Crystal	Space group	Method	Remark	Bulk over shear modulus	Longitudinal sound speed [km/s]	Transverse sound speed [km/s]	Mean sound speed [km/s]	Debye temperature [K]	Minimum lattice thermal conductivity [W/(m K)]
Y2Au3Ga	Pmm2	r²SCAN	metallic, and in good metals electrons carry most of the heat	2.95	3.61	1.75	1.96	211	0.52
SrLa2Zn	P4/mmm	r²SCAN	metallic, and in good metals electrons carry most of the heat	1.75	3.13	1.78	1.98	177	0.34
CaMg3Pd4	P4/mmm	r²SCAN	metallic, and in good metals electrons carry most of the heat	4.92	4.12	1.65	1.87	216	0.62
Hf3CP	Cmcm	r²SCAN	metallic, and in good metals electrons carry most of the heat	1.58	5.23	3.07	3.40	403	1.0
Mg2Ag2Au	C2/m	r²SCAN	metallic, and in good metals electrons carry most of the heat	2.80	3.81	1.87	2.10	240	0.62
NaAuC2	P4/mmm	r²SCAN	-	2.06	3.92	2.12	2.37	269	0.66
Sc2SnSe4	Fd-3m	r2SCAN+rVV10	-	12.8	3.65	0.97	1.11	110	0.34
La5AuGa4	P4/mmm	r²SCAN	metallic, and in good metals electrons carry most of the heat	2.31	3.56	1.87	2.09	208	0.45
Sc4Ge2N	I4/mmm	r²SCAN	metallic, and in good metals electrons carry most of the heat	1.66	6.57	3.79	4.21	476	1.1
Ba2CoCl6	P21/c	r2SCAN+U+rVV10	-	2.47	3.98	2.04	2.29	230	0.51
Sr3AlSb3	Cmce	r2SCAN+rVV10	-	1.82	3.83	2.16	2.40	220	0.43
ZnIrTeO6	P-31c	r²SCAN	-	2.37	5.39	2.80	3.13	416	1.2